Computed values

crystal; symmetry; method; result
LiCrF4; P21/c; r2SCAN+U; "unit-cell volume 126.5 Å³; number of atoms in the cell 12"
NiTiAl2; P3m1, trigonal; PBEsol; conventional cell volume (Z = 1) 57.51 Å³
SnGe3; P-4m2, tetragonal; SevenNet-l3i5 (machine-learned potential); "unit-cell volume 105.3 Å³; number of atoms in the cell 4; volume per atom 26.33 Å³"
MnCoF2Cl2; Cmmm, orthorhombic; PBE; unit cell volume (12 atoms) 197.3 Å³